| compound | space group | system | theory | result |
|---|---|---|---|---|
| hexagonal close-packed titanium | - | - | DFT-LDA | bulk resistivity × MFP, basal plane 12.41 10⁻¹⁶ Ω m²; (ρλ)_c 9.658 10⁻¹⁶ Ω m² |
| AlB2-type scandium diboride | - | - | DFT (PBE) | bulk resistivity × MFP, basal plane 9.387 10⁻¹⁶ Ω m²; (ρλ)_c 11.43 10⁻¹⁶ Ω m² |
| copper (Cu) | Fm-3m | (001) in-plane biaxial strain of -0.8% | DFT (PBEsol) | bulk resistivity × MFP, basal plane 6.493 10⁻¹⁶ Ω m²; (ρλ)_c 6.439 10⁻¹⁶ Ω m²; elastic strain energy 0.620 meV atom⁻¹; average in-plane stress (σ$_{xx}$ + σ$_{yy}$)/2 (tensile > 0) -1.219 GPa |
| EuGe2-type calcium disilicide | P-3m1 | - | WC | bulk resistivity × MFP, basal plane 27.16 10⁻¹⁶ Ω m²; (ρλ)_c 49.39 10⁻¹⁶ Ω m² |
| HfTiC | R3m | - | vdW-DF-cx | bulk resistivity × MFP, basal plane 11.71 10⁻¹⁶ Ω m²; (ρλ)_c 18.59 10⁻¹⁶ Ω m² |
| MgAu | P4/nmm | - | DFT (PBEsol) | bulk resistivity × MFP, basal plane 8.994 10⁻¹⁶ Ω m²; (ρλ)_c 10.78 10⁻¹⁶ Ω m² |